DFT results

Crystal & Space group & Method & Remark & E − E(C222 ordering) [meV per atom] \\
\hline
orthorhombic SnSi$_{2}$Ge$_{3}$ & C222$_{1}$, orthorhombic & HSE06 & doubtful: it includes the strain energy of another functional's geometry & -11.96 \\